hexagonal calcium iridate (CaIrO₃) [P6₃22], +1.5% biaxial strain in the (0001) plane
functional: DFT (LDA)
mean density of states in a window of roughly ±0.2 eV centred on EF: 0.532 states/eV per atom
average in-plane normal stress (+ tensile, − compressive): 2.875 GPa

FeB2 [P63/mmc]
functional: OFR2
mean density of states in a window of roughly ±0.2 eV centred on EF: 0.464 states/eV per atom

rhombohedral Pt₂PdSi₄ [R3̄m], (112̄0)-oriented surface, 9.6 Å film
functional: GAM
mean density of states in a window of roughly ±0.2 eV centred on EF: 0.288 states/eV per atom

cubic Nb₃Pd [Pm3̄n]
functional: LAK
mean density of states in a window of roughly ±0.2 eV centred on EF: 1.100 states/eV per atom

B2 MnZn [Pm-3m], on the lattice of MnAl
functional: WC
mean density of states in a window of roughly ±0.2 eV centred on EF: 0.591 states/eV per atom
average electron speed at the Fermi level: 3.152 10⁵ m/s
DOS spin polarization near EF: -1.53 %
highest spin moment of any atom: 2.960 Bohr magnetons
measured: unstrained Mn0.50Zn0.50 (alloy, β1, CsCl type, Pm-3m): ordered moment = 3.4 μB (for Mn, canted, total Mn moment, neutron diffraction)

hexagonal La₂NiCuGe₂ [P6̄m2], +1% biaxial strain in the (0001) plane
functional: DFT (PBEsol)
mean density of states in a window of roughly ±0.2 eV centred on EF: 0.795 states/eV per atom
average in-plane normal stress (+ tensile, − compressive): 1.443 GPa

hexagonal Zr₃Rh₂PdAl₃ [P6̄2m]
functional: OFR2
mean density of states in a window of roughly ±0.2 eV centred on EF: 0.496 states/eV per atom

orthorhombic Si₃CSn₂ [Imm2]
functional: hybrid DFT (HSE06)
mean density of states in a window of roughly ±0.2 eV centred on EF: 0.058 states/eV per atom
Hill-averaged shear modulus GH: 53.34 GPa
Hill Young's modulus EH: 133.7 GPa
Poisson's ratio (Hill): 0.253
empirically estimated Vickers hardness: 8.054 GPa
polycrystalline longitudinal elastic wave velocity vl: 5.986 km s⁻¹

trigonal CoAg₂AuIn₂ [P3m1], on the lattice of CoAg2CuIn2
functional: DFT (PBEsol)
mean density of states in a window of roughly ±0.2 eV centred on EF: 0.640 states/eV per atom
DOS spin polarization near EF: -46.75 %
highest spin moment of any atom: 0.743 Bohr magnetons

NbFe2In [Fm-3m], (110) surface, 8.6 Å film
functional: DFT (r2SCAN)
mean density of states in a window of roughly ±0.2 eV centred on EF: 0.835 states/eV per atom
DOS spin polarization near EF: -24.62 %
highest spin moment of any atom: 2.807 Bohr magnetons

tetragonal ZrIr₂Au [P4/mmm], +1% uniaxial strain along [001]
functional: v2-sregTM
mean density of states in a window of roughly ±0.2 eV centred on EF: 0.772 states/eV per atom
average electron speed at the Fermi level: 3.288 10⁵ m/s

NbTaGe [P4/nmm]
functional: hybrid DFT (HSE06)
mean density of states in a window of roughly ±0.2 eV centred on EF: 0.327 states/eV per atom